DFT results

Y2Pt3 (Immm) by r2SCAN meta-GGA => net magnetic moment per formula unit 0.00 μB
Ni3CaBaGe2 (Pmma, no. 51) by r2SCAN meta-GGA => net magnetic moment 0.00 μB/formula unit
Bi2CaSe4 (R-3m, no. 166) by r²SCAN+rVV10 => magnetic moment 0.00 μB per formula unit
Co3Mg3B4O12 (R3, no. 146) by PBE+U (remark: another spin order may be lower) => magnetic moment 2.99 μB/formula unit
NiSeO3 (Pnma) by r²SCAN+U+rVV10 => total spin moment 0.00 μB per formula unit
CuLu4Te8 (Pm, no. 6) by r²SCAN+rVV10 => magnetic moment 0.00 μB per formula unit
AlMg2CuSe4 (I-42m, no. 121) by HSE06 hybrid DFT => magnetic moment per formula unit 0.00 μB
ScAsO3 (R3m, no. 160) by r2SCAN meta-GGA => total magnetic moment per formula unit 0.00 μB
Nb2SnSe4 (R-3m, no. 166) by r²SCAN+rVV10 (remark: the magnetic order is undecided) => net magnetic moment 0.2 μB per formula unit
ZrSiS (P4/nmm) by DFT (PBEsol) => net magnetic moment per formula unit 0.00 μB
MgCa3Si2O8 (C2/c, no. 15) by HSE06 hybrid DFT => total magnetic moment 0.00 μB/formula unit
Mo3Ir (Pm-3n) by DFT (PBEsol) => magnetic moment per formula unit 0.00 μB
Be3MgSe4 (P-43m, no. 215) by r2SCAN meta-GGA => magnetic moment per formula unit 0.00 μB
TiAgLi2F8 (Cmmm, no. 65) by r2SCAN meta-GGA => total magnetic moment 0.00 μB per formula unit
Ba18Y11BiMo6O54 (C2/m) by r2SCAN meta-GGA => total magnetic moment 0.00 μB per formula unit
Ti2Ca3O7 (I4/mmm, no. 139) by r²SCAN+rVV10 => magnetic moment per formula unit 0.00 μB
SnGa3La4 (Pmm2, no. 25) by r2SCAN meta-GGA => total magnetic moment 0.00 μB per formula unit
AuCsTe (Pmma, no. 51) by HSE06+D3 => total spin moment 0.00 μB per formula unit
TlSm (Pm-3m, no. 221) by r2SCAN meta-GGA (remark: other calculations of this phase find no net moment) => total magnetic moment 5.85 μB per formula unit
HfFeF6 (R-3, no. 148) by vdW-DF-cx (remark: another spin order may be lower) => total spin moment 4.0 μB per formula unit
MnK2Po2 (Ibam, no. 72) by r²SCAN+rVV10 => magnetic moment per formula unit 0.00 μB
Ti5InN4 (P-3m1, no. 164) by r2SCAN meta-GGA (remark: the magnetic order is undecided) => net moment 0.00 μB per formula unit
LiC3I (P-1, no. 2) by r²SCAN+rVV10 => net magnetic moment per formula unit 0.00 μB
NaAgC2N2 (P6_3/mmc, no. 194) by r2SCAN meta-GGA => magnetic moment 0.00 μB per formula unit
V8Zn16Bi7YO48 (P1, no. 1) by r2SCAN meta-GGA => magnetic moment 0.00 μB per formula unit
CuIrCeGe2 (P4/nmm, no. 129) by DFT (PBE) => total magnetic moment 0.00 μB per formula unit
Ir2WMoO8 (P-1, no. 2) by DFT (PBEsol) (remark: another spin order may be lower) => total magnetic moment per formula unit 1.17 μB
Zn4SiO6 (P3, no. 143) by HSE06 hybrid DFT => total magnetic moment 0.00 μB/formula unit
PtMn3 (R-3m, no. 166) by AM05 (remark: another spin order may be lower) => net magnetic moment per formula unit 1.52 μB
Ba6RhIn2 (P21/c) by r2SCAN meta-GGA => net moment 2.95 μB/formula unit
MnGaSi (Pnma) by r2SCAN meta-GGA => net moment 0.00 μB per formula unit
Tl2CaSr3N2 (Amm2, no. 38) by rev-vdW-DF2 => magnetic moment 0.00 μB/formula unit